{"formula": "MoO₃ (100) [Pnma] on a GaP (110) [F4̄3m] substrate", "xc": "r2SCAN+rVV10 with HSE06 band edges", "valence band discontinuity ΔEv (positive if higher in MoO₃) [eV]": -2.04, "conduction band discontinuity ΔEc (positive if higher in MoO₃) [eV]": -1.05}
{"formula": "Mg₃Cr₃O₈", "sg": "R3̄m", "xc": "r2SCAN", "mean atomic spin moment of chromium including its induced spin density [μ_B]": 2.66}
{"formula": "Rb₂TlIrO₄", "sg": "I4̄m2", "xc": "r2SCAN", "closest Ir–O contact distance [Å]": 1.85, "closest Rb–O contact distance [Å]": 2.76, "closest Tl–O contact distance [Å]": 2.97}
{"formula": "NiPd₇Pt₄", "sg": "P3̄m1", "xc": "r2SCAN", "plasma frequency [eV]": 6.10, "Fermi-surface rms average of vF [×10⁵ m/s]": 3.96, "resistivity–mean free path product (ρλ) [×10⁻¹⁶ Ω m²]": 6.69, "ħω_p,min [eV]": 3.93, "maximum plasma frequency [eV]": 6.94, "ρ0λ along the best axis [×10⁻¹⁶ Ω m²]": 5.14}
{"formula": "Ra(H₂PO₂)₂", "sg": "Ccce", "xc": "r2SCAN+rVV10 shifted to the HSE06 gap", "refractive index n along [100] at λ = 589 nm": 1.67, "refractive index at 589 nm for light polarized along b": 1.65, "refractive index along the c axis at 589 nm": 1.66}
{"formula": "Zn4B6O13", "sg": "I-43m", "case": "holes", "xc": "r2SCAN + spin-orbit coupling", "peak relaxation-time-normalized power factor at 300 K [×10¹⁰ W/(m K² s)]": 22, "peak relaxation-time-normalized power factor at 600 K [×10¹⁰ W/(m K² s)]": 25, "peak relaxation-time-normalized power factor at 900 K [×10¹⁰ W/(m K² s)]": 24}
{"formula": "HfZr3Ru4", "sg": "Pmmm", "xc": "r2SCAN", "D(EF) with spin-orbit interaction [per eV per atom]": 0.22, "cohesion energy calculated with SO coupling [eV/atom]": 6.66}
{"formula": "Rb2YbNb2O7", "sg": "I4/mmm", "xc": "r2SCAN", "n(Rb 4p) per atom summed over filled states": 5.9, "centroid of the occupied Rb 4p PDOS (EF = 0) [eV]": -12.13, "n(Yb 5d) per atom summed over filled states": 0.8, "centroid of the occupied Yb 5d PDOS (EF = 0) [eV]": -5.43, "centroid of the occupied Yb 4f PDOS (EF = 0) [eV]": -0.62}